ZrSiGe2 (R3m) by PBEsol -> unit cell volume (hexagonal axes) 292.5 Å³, number of formula units Z 3
orthorhombic PbSiO₄ (Cmmm) by SevenNet-0+D3(BJ) (machine-learned potential) -> volume of the conventional unit cell (12 atoms) 130.1 Å³
monoclinic RbSeO₂F (P2₁/m) by r2SCAN -> conventional cell volume (Z = 2) 201.1 Å³
hexagonal LiCa₂AsSe (P6₃/mmc) by r²SCAN+rVV10 -> conventional cell volume (10 atoms) 226.5 Å³, volume per atom 22.65 Å³
NaErP4O12 (P21/c) by r2SCAN -> unit-cell volume (72 atoms) 894.2 Å³, volume per atom 12.42 Å³
orthorhombic Mg₅CBi₂ (Pnma) by r²SCAN+rVV10 -> volume of the unit cell (Z = 4) 679.0 Å³
cubic LiTaIrGa intermetallic (F4̄3m) by r²SCAN+rVV10 -> cell volume V (16 atoms) 227.0 Å³
tetragonal Mn₃Ru₃Pt₂Ni₂ intermetallic (P4mm) by PET-OMat-S (machine-learned potential) (remark: not the ground state) -> unit cell volume (10 atoms) 135.7 Å³
orthorhombic copper palladium fluoride CuPd₂F₆ (Pbca) by r2SCAN -> volume of the conventional unit cell (36 atoms) 433.1 Å³, volume per atom 12.03 Å³
cubic Pd₇In intermetallic (Fm3̄m) by PET-MAD-S 1.6 (machine-learned potential) -> unit cell volume (32 atoms) 492.6 Å³, volume per atom 15.39 Å³
tetragonal SrZrO3 (I4/mcm) by PBEsol -> volume of the unit cell (Z = 4) 279.1 Å³, volume per atom 13.96 Å³
trigonal Zn₄S₃Te (P3m1) by Stillinger-Weber (force field) -> conventional cell volume (8 atoms) 177.6 Å³
tetragonal strontium platinum silver antimonide Sr₂Pt₄AgSb₃ (P4̄m2) by PBEsol -> cell volume 222.7 Å³, number of formula units Z 1
tetragonal strontium ruthenium boride SrRu₂B₂ (I4/mmm) by r2SCAN -> volume of the conventional unit cell (10 atoms) 167.6 Å³
tetragonal In₃BN₂P₂ (P4̄m2) by AM05 -> unit cell volume 132.7 Å³, number of atoms in the cell 8
tetragonal Zr₄Pd₄In₂BiSb (I4̄) by r2SCAN -> unit cell volume 522.8 Å³, number of formula units Z 2, volume per atom 21.78 Å³